Computed values

Cs4Sb3As2P in Cm by PET-OMat-S (machine-learned potential) → cell volume V 926.0 Å³, number of atoms in the cell 20
triclinic C₁₁H₁₇NSe₃ in P1 by r2SCAN+D3(BJ) → unit cell volume 329.9 Å³, number of atoms in the cell 32
tetragonal Ag₄SSe in P4mm by HSE → unit-cell volume 154.6 Å³, number of formula units Z 1
cubic Re₃Pt in Pm3̄m by r²SCAN → unit cell volume 58.73 Å³, number of atoms in the cell 4
rhombohedral AlNi in R3̄m by SevenNet-0 (machine-learned potential) → volume of the conventional unit cell (hexagonal axes) 75.03 Å³, number of atoms in the cell 6
cubic LaTi₂Al₂₀ in Fd3̄m by HSE06+D3 → unit-cell volume 3008 Å³, number of formula units Z 8
orthorhombic InGa₂BP₃Sb in Amm2 by PET-OMat-S (machine-learned potential) → unit cell volume 345.4 Å³, number of atoms in the cell 16
cubic Cd₄SeS₃ in P4̄3m by GGA-PBEsol → cell volume 205.0 Å³, number of formula units Z 1
TlBiTe2 in C2/m by r2SCAN+rVV10 → unit cell volume 549.4 Å³, number of atoms in the cell 16
ilmenite-type ZnGeO₃ by rev-vdW-DF2 → unit cell volume (hexagonal axes, 30 atoms) 303.0 Å³
La5TlSe3S in Cm by SOGGA → cell volume V (Z = 2) 552.7 Å³
Ta3Ir4Ag in P4/mmm by MACE-MPA-0 (machine-learned potential) → cell volume (8 atoms) 130.7 Å³, volume per atom 16.33 Å³
LiNbO3-type LiTaO₃ by MS2 → unit cell volume (hexagonal axes) 313.2 Å³, number of formula units Z 6, volume per atom 10.44 Å³
monoclinic Bi₂Ni₂S₅ in C2/m by r2SCAN+rVV10 → unit-cell volume 717.5 Å³, number of formula units Z 4, volume per atom 19.93 Å³
tetragonal MgSn₂S₂Se in I4mm by GGA-PBEsol → unit cell volume (12 atoms) 278.6 Å³
triclinic BiSb₃P₄S₄ in P1 by LDA → unit cell volume 289.4 Å³, number of formula units Z 1, volume per atom 24.12 Å³
cubic K₂TeCl₆ in Fm3̄m by LDA → unit-cell volume (36 atoms) 943.8 Å³
orthorhombic Ta₂O₅ in Pmma by r²SCAN → unit cell volume 174.2 Å³, number of atoms in the cell 14, volume per atom 12.44 Å³
rhombohedral B₆O in R3̄m by GGA-PBE → volume of the unit cell (hexagonal axes) 310.0 Å³, number of formula units Z 6, volume per atom 7.380 Å³
tetragonal Rb₄OBr₂ in I4/mmm by r²SCAN → conventional cell volume 512.8 Å³, number of formula units Z 2
WCoSi in P3112 by BLYP → conventional cell volume 122.5 Å³, number of atoms in the cell 9
triclinic ordered Si₀.₅Ge₀.₅ in P1 by r²SCAN → conventional cell volume (8 atoms) 156.0 Å³
orthorhombic Pd₃S in Cmcm by r²SCAN → conventional cell volume (Z = 4) 252.4 Å³
orthorhombic InAlPAs in Pmm2 by LDA → cell volume 93.45 Å³, number of formula units Z 1
tetragonal Ga₃AsN₂ in I4̄m2 by optB88-vdW → unit-cell volume (12 atoms) 185.2 Å³, volume per atom 15.44 Å³
tetragonal Na₃CaZnFe₃O₈ in P4̄ by r²SCAN → unit cell volume 215.7 Å³, number of atoms in the cell 16
orthorhombic Ta₂NiSe₅ in Cmcm by r2SCAN+rVV10 → unit cell volume 708.2 Å³, number of atoms in the cell 32, volume per atom 22.13 Å³
rhombohedral In₅PAs₂Sb₂ in R3m by GGA-PBEsol → unit cell volume (hexagonal axes) 901.7 Å³, number of formula units Z 3, volume per atom 30.06 Å³
cubic Ta₇Sb in Im3̄m by r²SCAN → unit cell volume 291.2 Å³, number of atoms in the cell 16, volume per atom 18.20 Å³
monoclinic RbCa₂InI₆ in P2₁/m by r2SCAN+rVV10 → cell volume V 800.2 Å³, number of atoms in the cell 20
trigonal Fe₃Cr₅S₁₂ in P3̄ by r²SCAN → volume of the unit cell 350.4 Å³, number of atoms in the cell 20, volume per atom 17.52 Å³
pyrite-type PdS2 in Pa-3 by LDA → volume of the conventional unit cell (Z = 4) 196.1 Å³, volume per atom 16.34 Å³